AuSc4GeC2 (P-6m2) by r2SCAN meta-GGA -> total spin magnetic moment with spin-orbit coupling 0.54 μB per formula unit
HfNi9Zn2 (P4/mmm) by r2SCAN meta-GGA -> total spin magnetic moment with spin-orbit coupling 2.97 μB per formula unit